{"formula": "Mg4PdZn3", "sg": "P4/mmm", "xc": "DFT (r2SCAN)", "bandwidth of hyperbolic dispersion [eV]": 0.00, "interband ε_2 averaged over 800–2500 nm": 67}
{"formula": "Ca8Pd2Au3", "sg": "Cmmm", "xc": "DFT (r2SCAN)", "bandwidth of hyperbolic dispersion [eV]": 0.00, "interband ε_2 averaged over 800–2500 nm": 41}
{"formula": "Sr₂Ni₁₂P₇", "sg": "P6̄", "xc": "DFT (r2SCAN)", "bandwidth of hyperbolic dispersion [eV]": 0.00, "interband ε_2 averaged over 800–2500 nm": 39}
{"formula": "ScCrRh2", "sg": "P4/mmm", "xc": "DFT (r2SCAN)", "bandwidth of hyperbolic dispersion [eV]": 0.00, "interband ε_2 averaged over 800–2500 nm": 47}
{"formula": "LaYAu₂Ga₂", "sg": "P3̄m1", "xc": "DFT (r2SCAN)", "bandwidth of hyperbolic dispersion [eV]": 0.00, "interband ε_2 averaged over 800–2500 nm": 30}
{"formula": "PtZnAl", "sg": "Cmcm", "xc": "DFT (r2SCAN)", "bandwidth of hyperbolic dispersion [eV]": 0.00, "interband ε_2 averaged over 800–2500 nm": 22}
{"formula": "CeYCu₂Si₂", "sg": "P3̄m1", "xc": "DFT (r2SCAN)", "bandwidth of hyperbolic dispersion [eV]": 0.00, "interband ε_2 averaged over 800–2500 nm": 29}
{"formula": "Mg₅Rh₂Ir", "sg": "I4/mmm", "xc": "DFT (r2SCAN)", "bandwidth of hyperbolic dispersion [eV]": 0.00, "interband ε_2 averaged over 800–2500 nm": 43}
{"formula": "ZnGa₆Al", "sg": "C2/m", "xc": "DFT (r2SCAN)", "bandwidth of hyperbolic dispersion [eV]": 0.00, "interband ε_2 averaged over 800–2500 nm": 72}
{"formula": "W₂FePt", "sg": "I4/mmm", "xc": "DFT (r2SCAN)", "bandwidth of hyperbolic dispersion [eV]": 0.00, "interband ε_2 averaged over 800–2500 nm": 55}
{"formula": "Y₂Ag₂Al", "sg": "Immm", "xc": "DFT (r2SCAN)", "bandwidth of hyperbolic dispersion [eV]": 0.00, "interband ε_2 averaged over 800–2500 nm": 40}
{"formula": "Ca₂RuZnN", "sg": "P4/mmm", "xc": "DFT (r2SCAN)", "bandwidth of hyperbolic dispersion [eV]": 0.00, "interband ε_2 averaged over 800–2500 nm": 26}
{"formula": "La₅PtGa₂", "sg": "Pbam", "xc": "DFT (r2SCAN)", "bandwidth of hyperbolic dispersion [eV]": 0.00, "interband ε_2 averaged over 800–2500 nm": 43}
{"formula": "CaMg₂Zn₃", "sg": "P6₃/mmc", "xc": "DFT (r2SCAN)", "bandwidth of hyperbolic dispersion [eV]": 0.00, "interband ε_2 averaged over 800–2500 nm": 58}
{"formula": "PdGe₃Te₄", "sg": "Imm2", "xc": "r2SCAN+rVV10", "bandwidth of hyperbolic dispersion [eV]": 0.00, "interband ε_2 averaged over 800–2500 nm": 71}
{"formula": "SrCaBiF₂", "sg": "I4mm", "xc": "DFT (r2SCAN)", "bandwidth of hyperbolic dispersion [eV]": 2.26, "interband ε_2 averaged over 800–2500 nm": 0.14}
{"formula": "Tm5In3", "sg": "P63/mcm", "xc": "DFT (r2SCAN)", "bandwidth of hyperbolic dispersion [eV]": 0.00, "interband ε_2 averaged over 800–2500 nm": 31}
{"formula": "LaRhZn", "sg": "C2/m", "xc": "DFT (r2SCAN)", "bandwidth of hyperbolic dispersion [eV]": 0.00, "interband ε_2 averaged over 800–2500 nm": 29}
{"formula": "Nb₈Pd", "sg": "I4/mmm", "xc": "DFT (r2SCAN)", "bandwidth of hyperbolic dispersion [eV]": 0.00, "interband ε_2 averaged over 800–2500 nm": 71}
{"formula": "Mg₂HfPd₃", "sg": "Cmmm", "xc": "DFT (r2SCAN)", "bandwidth of hyperbolic dispersion [eV]": 0.00, "interband ε_2 averaged over 800–2500 nm": 31}
{"formula": "SrCo₃Ga₂", "sg": "P6/mmm", "xc": "DFT (r2SCAN)", "bandwidth of hyperbolic dispersion [eV]": 0.00, "interband ε_2 averaged over 800–2500 nm": 32}
{"formula": "Hf2Ir3Si", "sg": "R-3m", "xc": "DFT (r2SCAN)", "bandwidth of hyperbolic dispersion [eV]": 0.00, "interband ε_2 averaged over 800–2500 nm": 38}
{"formula": "LaPdZnSi₂", "sg": "I4̄m2", "xc": "DFT (r2SCAN)", "bandwidth of hyperbolic dispersion [eV]": 0.00, "interband ε_2 averaged over 800–2500 nm": 22}
{"formula": "Fe₇Zn", "sg": "I4/mmm", "xc": "DFT (r2SCAN)", "bandwidth of hyperbolic dispersion [eV]": 0.00, "interband ε_2 averaged over 800–2500 nm": 42}